DFT-PBEsol gives Pb4Cd2Se4TeS (Amm2, #38) a unit cell volume of 650.6 Å³ and a number of formula units Z of 2.
MACE-MPA-0 (machine-learned potential) predicts that α-InI3O9 has a unit cell volume of 440.2 Å³ and a number of atoms in the cell of 26.
DFT-r2SCAN predicts that magnesium germanium nitride (R-3m, #166) has a conventional cell volume (hexagonal axes, 12 atoms) of 112.9 Å³ and a volume per atom of 9.410 Å³.
DFT-PBEsol predicts that rocksalt plutonium selenide has a cell volume V of 192.5 Å³ and a number of formula units Z of 4.
AM05 predicts that MgLaMn2Al (F222, #22) has a unit cell volume of 375.4 Å³, a number of atoms in the cell of 20 and a volume per atom of 18.77 Å³.
PET-OMat-S (machine-learned potential) predicts that Rb2Mg2BiAs (Imma, #74) has a unit cell volume (Z = 4) of 811.0 Å³.
DFT-PBE predicts that CaCu5-type lanthanum pentanickel has a unit cell volume of 86.34 Å³ and a number of atoms in the cell of 6.
PET-OMAD-S (machine-learned potential) predicts that cubic zinc monosulfide has a cell volume (8 atoms) of 153.8 Å³.
DFT-r2SCAN predicts that Y3Pd3CdPb2 (Amm2) has a conventional cell volume of 401.0 Å³, a number of atoms in the cell of 18 and a volume per atom of 22.28 Å³.
DFT-PBEsol gives Bi2SnTeSe4 (P1, #1) a unit-cell volume of 262.1 Å³, a number of atoms in the cell of 8 and a volume per atom of 32.76 Å³.
DFT (LDA) gives lanthanum lutetium oxide (P3m1, #156) a cell volume V (5 atoms) of 69.47 Å³.
DFT-r2SCAN predicts that FeCu2Zn8 (C2/m, #12) has a conventional cell volume of 287.8 Å³ and a number of formula units Z of 2.
DFT (LDA) predicts that GaAl4N5 (I-4, #82) has a cell volume V of 208.2 Å³ and a number of formula units Z of 2.
r²SCANh gives La7CrTi8Sb8O48 (P312, #149) a unit-cell volume (72 atoms) of 936.0 Å³.
DFT-r2SCAN gives Ti2Si (I4/mcm, #140) a cell volume V (12 atoms) of 185.1 Å³ and a volume per atom of 15.42 Å³.
DFT-PBE predicts that InPS4 (I-4, #82) has a cell volume V of 312.8 Å³ and a number of formula units Z of 2.
DFT-PBE predicts that VNbO4 (Pmma, #51) has a unit-cell volume (12 atoms) of 215.0 Å³.
PET-MAD-S 1.6 (machine-learned potential) predicts that AgCuF4 (P21/c, #14) has a cell volume of 155.6 Å³, a number of atoms in the cell of 12 and a volume per atom of 12.96 Å³.
DFT-HSE06 predicts that Rb2CuP (Cmcm, #63) has a unit cell volume (Z = 4) of 476.4 Å³.
DFT-HSE06 predicts that Au2CuVTe4 (P-42m) (remark: doubtful: two programs disagree under PBEsol) has a cell volume V of 237.0 Å³, a number of formula units Z of 1 and a volume per atom of 29.62 Å³.
r²SCAN+rVV10 predicts that Rb2AgVS4 (Fddd, #70) has a volume of the unit cell (64 atoms) of 1760 Å³.
DFT-PBEsol predicts that Pd2TeSe3 (P21, #4) has a cell volume V of 246.1 Å³ and a number of formula units Z of 2.
DFT-PBE gives Ru3Co2Al5 (C2/m) a unit cell volume (Z = 2) of 256.9 Å³ and a volume per atom of 12.85 Å³.
DFT-r2SCAN predicts that Sc2MnAl3 (P63/mmc) has a unit-cell volume (Z = 2) of 212.9 Å³ and a volume per atom of 17.74 Å³.